Calculated properties

According to HSE06, MoRbCl$_{6}$ in C2/c has a largest unsigned sphere-projected magnetic moment among molybdenum sites of 0.70 μB. According to HSE06, FeMoO4 in C2 has a largest unsigned sphere-projected magnetic moment among iron sites of 3.42 μB. According to HSE06, AlMnNaF$_{6}$ in P$\bar{3}$1c has a largest unsigned sphere-projected magnetic moment among manganese sites of 4.34 μB. At the HSE06 level, CeLiF$_{4}$ in I4$_{1}$/a shows a largest unsigned sphere-projected magnetic moment among cerium sites of 0.94 μB. According to HSE06, K2HgMnCl6 in P-1 has a largest unsigned sphere-projected magnetic moment among manganese sites of 4.46 μB. According to HSE06, Mg14NiFeO16 in P4/mmm, #123 has a largest unsigned sphere-projected magnetic moment among iron sites of 3.44 μB and a largest unsigned sphere-projected magnetic moment among nickel sites of 1.69 μB. According to HSE06, CoFePO$_{4}$F in Cc has a largest unsigned sphere-projected magnetic moment among iron sites of 3.44 μB and a largest unsigned sphere-projected magnetic moment among cobalt sites of 2.65 μB. According to HSE06, RuO$_{2}$ in C2/m has a largest unsigned sphere-projected magnetic moment among ruthenium sites of 1.06 μB. At the HSE06 level, CoSrF$_{4}$ in P2$_{1}$ shows a largest unsigned sphere-projected magnetic moment among cobalt sites of 2.63 μB. At the HSE06 level, CaTi4Se8 in R-3m shows a largest unsigned sphere-projected magnetic moment among titanium sites of 0.78 μB. At the HSE06 level, PaHgF$_{6}$ in Fm$\bar{3}$m shows a largest unsigned sphere-projected magnetic moment among mercury sites of 0.36 μB. According to HSE06, IrKCsF$_{6}$ in P312 has a largest unsigned sphere-projected magnetic moment among iridium sites of 0.55 μB.